Formula	Space group	Functional	Remark	Result
BaPt2S3	P41212, tetragonal	r2SCAN + spin-orbit coupling	The undoped crystal's own electrons and holes change the coefficient by 10 μV/K or more up to 10¹⁸ per cm³ at 900 K, and the second set's often at heavier doping and lower temperature too. Those values hang on the gap, and on giving electrons and holes the same relaxation time. r2SCAN usually makes a gap too narrow	c-axis Seebeck coefficient αc (undoped, T = 600 K) -766 μV K⁻¹; c-axis Seebeck coefficient αc (undoped, T = 900 K) -638 μV K⁻¹
Li2AuTl	F-43m, cubic	r2SCAN + spin-orbit coupling	The undoped crystal's own electrons and holes change the coefficient by 10 μV/K or more up to 10²¹ per cm³ at 300 K, up to 10²¹ at 600 K and up to 10²¹ at 900 K, and the second set's often at heavier doping and lower temperature too. Those values, of which some even have their sign reversed, hang on the overlap, and on giving electrons and holes the same relaxation time. r2SCAN can close a real gap. HSE06 gives these bands no gap	Seebeck coefficient α at 300 K without doping 0 μV K⁻¹; Seebeck coefficient α at 600 K without doping -1 μV K⁻¹; Seebeck coefficient α at 900 K without doping -1 μV K⁻¹